First-principles data

## BaCuScS3 (space group Cmcm), K on Ba's site, in the growth that favours it most
r2SCAN with HSE06 band edges results
defect formation enthalpy with the Fermi energy at midgap: -0.51 eV

## V3Ir4Al8 (space group Pm-3m)
r2SCAN + spin-orbit coupling results
m_L(V) with spins along the a direction: 0.028 Bohr magnetons

## rhombohedral B1 Pt6 Sb1 Sr2 (space group No. 166)
r2SCAN results
EFG V_zz (Sr): 2.09 ×10²¹ V/m²
EFG asymmetry parameter η at the Sr site: 0.00
Sr quadrupolar coupling constant C_Q (absolute value): 15.4 MHz
highest zero-field quadrupole resonance frequency of the Sr nuclei: 2.56 MHz
EFG V_zz (Sb): -11.3 ×10²¹ V/m²

## cubic Cl6 Co1 Cs2 Hg1 (space group No. 225)
HSE06 results
calculated band gap: 1.9 eV

## triclinic C10H10HgI2N4 (space group No. 2)
r2SCAN+rVV10 results
1s orbital population per H atom (occupied states): 0.7
band center ε_1s − E_VBM of occupied H states: -5.89 eV
5p orbital population per I atom (occupied states): 5.5
band center ε_5p − E_VBM of occupied I states: -0.91 eV

## trigonal Ba1 Ge1 Ir1 O6 (space group No. 149)
r2SCAN results
formation energy with respect to competing phases: 22 meV/atom

## Ni7Si3 (space group C2/m)
r2SCAN results
minimum nickel–silicon bond distance d_min: 2.29 angstrom

## rhombohedral As3 Se1 Te4 Y8 (space group No. 166)
r2SCAN+rVV10 results
average partial charge on yttrium by Bader partitioning: 1.71 e
average partial charge on arsenic by Bader partitioning: -2.07 e
average partial charge on tellurium by Bader partitioning: -1.45 e
average partial charge on selenium by Bader partitioning: -1.66 e

## L12 NbIr3(311) surface, 3.5 Å film
r2SCAN results
electron work function: 4.6 eV

## tetragonal ordered Cd0.5Zn0.5SiAs2 (space group No. 82)
r2SCAN results
electron effective mass: 0.10 m_0

## orthorhombic Ag4 Pd1 (space group No. 71)
PBEsol results
average volume per atom: 16 Å³/atom

## tetragonal Cu4 Sr1 Zn4 (space group No. 87)
r2SCAN results
remark: elastically unstable
density: 6.65 g/cc